{"formula": "Ca2Cu2In", "sg": "P4/mbm", "xc": "r2SCAN meta-GGA", "volume of the unit cell [Å³]": 222.8, "number of atoms in the cell": 10}
{"formula": "BaPo(BO3)2", "sg": "R-3", "xc": "r2SCAN meta-GGA", "cell volume (hexagonal axes, Z = 3) [Å³]": 429.6}
{"formula": "orthorhombic VTi3Si8", "sg": "Pmm2", "xc": "PET-OMAD-S (machine-learned potential)", "cell volume V [Å³]": 163.4, "number of atoms in the cell": 12, "volume per atom [Å³]": 13.62}
{"formula": "half-Heusler ScPtSb", "xc": "DFT (PBEsol)", "volume of the conventional unit cell [Å³]": 251.6, "number of formula units Z": 4}
{"formula": "monoclinic Tl2Ge2S5", "sg": "C2/c", "xc": "r2SCAN+rVV10", "unit cell volume (72 atoms) [Å³]": 1873}
{"formula": "wurtzite InN", "sg": "P63mc", "xc": "PET-MAD-S 1.6+D3(BJ) (machine-learned potential)", "unit-cell volume (4 atoms) [Å³]": 61.61, "volume per atom [Å³]": 15.40}
{"formula": "Hf3NbCN2", "sg": "Imm2", "xc": "MACE-MPA-0 (machine-learned potential)", "volume of the conventional unit cell [Å³]": 184.4, "number of formula units Z": 2, "volume per atom [Å³]": 13.17}
{"formula": "tetragonal Hf3Au5", "sg": "P4/mmm", "xc": "SevenNet-0 (machine-learned potential)", "conventional cell volume [Å³]": 152.1, "number of formula units Z": 1}
{"formula": "Hf3W3N", "sg": "Fd-3m", "xc": "r2SCAN meta-GGA", "volume of the conventional unit cell [Å³]": 1854, "number of atoms in the cell": 112}
{"formula": "Zn2AlO2(AsO4)", "sg": "P21/m", "xc": "r2SCAN+rVV10", "cell volume (Z = 4) [Å³]": 412.4, "volume per atom [Å³]": 10.31}
{"formula": "NiAl2B6", "sg": "C2/m", "xc": "DFT (PBEsol)", "volume of the conventional unit cell (18 atoms) [Å³]": 147.3}
{"formula": "Rh2GaSi2", "sg": "C2/m", "xc": "r2SCAN meta-GGA", "conventional cell volume (10 atoms) [Å³]": 145.5}
{"formula": "monoclinic Hg4(HF)(OH)4F4", "sg": "P21", "xc": "r2SCAN+rVV10", "unit-cell volume (Z = 2) [Å³]": 436.7}
{"formula": "rhombohedral CdAlAsSe", "sg": "R3m", "xc": "PET-OMat-S (machine-learned potential)", "cell volume V (hexagonal axes) [Å³]": 314.8, "number of formula units Z": 3}
{"formula": "tetragonal PtIrGeSi", "sg": "P4mm", "xc": "PET-OMat-S (machine-learned potential)", "cell volume V (4 atoms) [Å³]": 60.70}
{"formula": "cubic KVBr6", "sg": "F-43m", "xc": "rSCAN", "conventional cell volume (Z = 4) [Å³]": 1079}